| formula | symmetry | system | method | remark | result |
|---|---|---|---|---|---|
| ordered Hg₀.₅Zn₀.₅Te | I-42d | at a pressure of 1.5 GPa | DFT (PBEsol) | - | lowest ω_opt(Γ) (< 0 if imaginary) 24.88 cm^-1 |
| Ni5Ga3B2 | P4/mbm | - | DFT (r2SCAN) | - | volume per atom 10.5 Å3/atom |
| Bi₂Te₃ | R3m | - | r²SCAN+rVV10 | - | nearest-neighbour Bi–Te distance 3.05 Å |
| Ba₃In₂Sb₄ | C2/c | - | DFT (r2SCAN) | - | r²SCAN bandgap excluding SOC 0.70 eV |
| BaSrZn₃ | Cmcm | - | r²SCAN+rVV10 | - | incompressibility 21 GPa |
| CdFe₂Ti | P4/mmm | - | BEEF-vdW | doubtful | element-resolved orbital moment for the most magnetic element 0.071 Bohr magnetons |
| CaPtTeO6 | P-31c | - | DFT (r2SCAN) | - | E above hull 0.0 meV atom⁻¹; cohesive energy Ec 4.58 eV atom⁻¹; density ρ 6.48 g cm⁻³; SOC-corrected formation energy -1.573 eV atom⁻¹ |
| Cm2SeF4 | R-3m | - | DFT (r2SCAN) | - | Cm 6d orbital occupancy per atom 1.2; occupied Cm 6d band center relative to the VBM -4.46 eV; Cm 5f orbital occupancy per atom 7.1; occupied Cm 5f band center relative to the VBM -2.14 eV; selenium 4p occupation number per atom 4.7; occupied Se 4p band center relative to the valence band maximum -1.18 eV |
| LaMn₂O₈Sr₃ | Amm2 | - | r²SCAN+U | - | shear modulus G 77.6 GPa; Young's modulus E 197 GPa; Poisson's ratio 0.27; density ρ 5.73 g cm⁻³; incompressibility K 141 GPa; universal anisotropy 0.02 |
| CoSn₂ | I4/mcm | - | DFT (r2SCAN) | - | thermal pressure slope ∂Pth/∂T along a at 300 K 5.3 MPa/K; ∂Pb/∂T at constant strain at 300 K 5.3 MPa/K; thermal pressure slope ∂Pth/∂T along c at 300 K 4.6 MPa/K |
| C₈H₁₄O₄ | P1 | - | r²SCAN0 | doubtful: the cell may not be fully relaxed | calculated Eg 7.89 eV |
| Cl₆HgRe | P3₁12 | (0001)-oriented surface | r²SCAN+rVV10 | - | surface IP 6.94 eV |